DFT results

orthorhombic NiMg$_2$Y in Cmcm, no. 63 | r2SCAN meta-GGA | flat-surface solar absorptance: 30 % | Q$_{LSP}$ (−ε′/ε″) at 633 nm: 0.73 | optical reflectance for 633 nm light: 69 % | visible light transmission (VLT) at 10 nm film thickness: 25 % | reflectance contrast between polarisations at 633 nm: 10 points | mean interband contribution to Im ε between 800 and 2500 nm: 49.1
cubic MgTe$_3$ in Im-3m, no. 229 | r2SCAN+rVV10 | flat-surface solar absorptance: 17 % | Q$_{LSP}$ (−ε′/ε″) at 633 nm: 7.33 | optical reflectance for 633 nm light: 93 % | visible light transmission (VLT) at 10 nm film thickness: 71 % | reflectance contrast between polarisations at 633 nm: 0 points
tetragonal In$_2$MgLi in P4/mmm, no. 123 | r2SCAN meta-GGA | flat-surface solar absorptance: 19 % | Q$_{LSP}$ (−ε′/ε″) at 250 nm: 3.47 | optical reflectance for 250 nm light: 82 % | visible light transmission (VLT) at 10 nm film thickness: 29 % | reflectance contrast between polarisations at 250 nm: 8 points | plasma frequency anisotropy ω$_p$,mid/ω$_p$,max along the principal axes: 1
hexagonal AlZn in P6$_3$/mmc, no. 194 | r2SCAN meta-GGA | flat-surface solar absorptance: 13 % | Q$_{LSP}$ (−ε′/ε″) at 633 nm: 1.66 | optical reflectance for 633 nm light: 88 % | visible light transmission (VLT) at 10 nm film thickness: 8 % | reflectance contrast between polarisations at 633 nm: 3 points | plasma frequency anisotropy ω$_p$,mid/ω$_p$,max along the principal axes: 0.96
ThBi2Te in Cmcm | r2SCAN meta-GGA | flat-surface solar absorptance: 42 % | Q$_{LSP}$ (−ε′/ε″) at 633 nm: 0.00 | optical reflectance for 633 nm light: 57 % | reflectance contrast between polarisations at 633 nm: 15 points
orthorhombic Li$_2$B in Cmcm, no. 63 | r2SCAN meta-GGA | flat-surface solar absorptance: 45 % | Q$_{LSP}$ (−ε′/ε″) at 250 nm: 0.26 | optical reflectance for 250 nm light: 44 % | visible light transmission (VLT) at 10 nm film thickness: 52 % | reflectance contrast between polarisations at 250 nm: 55 points | plasma frequency anisotropy ω$_p$,mid/ω$_p$,max along the principal axes: 0.56
LiPt2Zn in Fm-3m | r2SCAN meta-GGA | flat-surface solar absorptance: 32 % | Q$_{LSP}$ (−ε′/ε″) at 633 nm: 0.54 | optical reflectance for 633 nm light: 65 % | visible light transmission (VLT) at 10 nm film thickness: 23 % | reflectance contrast between polarisations at 633 nm: 0 points | mean interband contribution to Im ε between 800 and 2500 nm: 23.2
tetragonal ZrSiS in P4/nmm, no. 129 | r2SCAN+rVV10 | flat-surface solar absorptance: 54 % | Q$_{LSP}$ (−ε′/ε″) at 633 nm: 0.00 | optical reflectance for 633 nm light: 44 % | visible light transmission (VLT) at 10 nm film thickness: 29 % | reflectance contrast between polarisations at 633 nm: 2 points
tetragonal Al$_3$ZnPd$_4$ in P4/mmm, no. 123 | r2SCAN meta-GGA | flat-surface solar absorptance: 24 % | Q$_{LSP}$ (−ε′/ε″) at 633 nm: 3.34 | optical reflectance for 633 nm light: 84 % | visible light transmission (VLT) at 10 nm film thickness: 65 % | reflectance contrast between polarisations at 633 nm: 6 points
tetragonal Ni$_2$BaP$_2$ in I4/mmm, no. 139 | r2SCAN meta-GGA | flat-surface solar absorptance: 47 % | Q$_{LSP}$ (−ε′/ε″) at 532 nm: 0.00 | optical reflectance for 532 nm light: 30 % | visible light transmission (VLT) at 10 nm film thickness: 53 % | reflectance contrast between polarisations at 532 nm: 26 points | plasma frequency anisotropy ω$_p$,mid/ω$_p$,max along the principal axes: 1
tetragonal Bi$_4$Y$_2$BaTe$_2$ in P4mm, no. 99 | r2SCAN meta-GGA | flat-surface solar absorptance: 42 % | Q$_{LSP}$ (−ε′/ε″) at 633 nm: 0.00 | optical reflectance for 633 nm light: 51 % | visible light transmission (VLT) at 10 nm film thickness: 52 %
tetragonal Al$_7$Ca$_2$Si in P4mm, no. 99 | r2SCAN meta-GGA | flat-surface solar absorptance: 39 % | Q$_{LSP}$ (−ε′/ε″) at 532 nm: 0.07 | optical reflectance for 532 nm light: 61 % | visible light transmission (VLT) at 10 nm film thickness: 14 % | reflectance contrast between polarisations at 532 nm: 1 points